Simulation summary

Ba6O8Th (space group Fm-3m); DFT-HSE06; total magnetic moment 0.00 μB per formula unit
As2Co2La (space group I4/mmm); DFT (LDA); total magnetic moment 1.7 μB per formula unit
L12 TaRh3 (space group Pm-3m); r2SCAN-L; total magnetic moment per formula unit 0.00 μB
N3VZr2 (space group I4/mmm); DFT-PBE (remark: another spin order may be lower); magnetic moment per formula unit 1.60 μB
Mg2O8Rh3 (space group C2/m); DFT-r2SCAN; net magnetic moment 0.00 μB per formula unit
Nb2Ni3Si (space group P63/mmc); DFT-PBE; net magnetic moment 0.19 μB per formula unit
CoFePt (space group I4mm); DFT-PBE; total spin moment per formula unit 4.89 μB
Fe2Ge7Sm3 (space group Cmmm); DFT-r2SCAN (remark: 4f moments left out); net moment 0.00 μB per formula unit
GdPd2Si (space group Pnma); DFT-r2SCAN; magnetic moment 7.23 μB per formula unit
Ca2PI (space group R-3m); DFT-HSE06; total spin moment 0.00 μB/formula unit
NiO4W (space group P2/c); DFT-PBEsol (remark: other calculations of this phase find no net moment); total magnetic moment 2.00 μB/formula unit
H6Mn2Sr (space group I41md); DFT-r2SCAN; magnetic moment 7.15 μB/formula unit
LaCrGe3 (space group P63/mmc); DFT-PBEsol (remark: other calculations of this phase find no net moment); net moment 1.22 μB per formula unit
BiSbTe3 (space group R3m); r2SCAN+rVV10; net moment per formula unit 0.00 μB
Cu8Mn4Ni3Pd (space group P4/mmm); DFT-r2SCAN; magnetic moment 0.00 μB per formula unit
Ag4Se (space group I4/m); r2SCAN+rVV10; magnetic moment per formula unit 0.00 μB
GeSiTe3 (space group F-43m); DFT-PBE; magnetic moment per formula unit 0.00 μB
O3TlW (space group I41/a); r2SCAN+U; total spin moment per formula unit 0.86 μB
Ho2O2BrCl (space group Pmma); DFT-PBE (remark: 4f moments left out); total magnetic moment per formula unit 0.00 μB
Co3Ga4Ge4Ni (space group I-42m); DFT-r2SCAN (remark: not the ground state); magnetic moment 2.87 μB per formula unit
C18H26CuN4O4 (space group P-1); r2SCAN+rVV10; magnetic moment 1.00 μB per formula unit
HfCuF6 (space group P-3); DFT-PBEsol (remark: doubtful; another spin order may be lower); net moment 1.00 μB per formula unit
BaFeO6SbSr (space group F-43m); DFT-PBEsol (remark: another spin order may be lower); net magnetic moment 5.0 μB per formula unit
B2ReTa2 (space group P4/mbm); DFT-r2SCAN; magnetic moment 0.00 μB per formula unit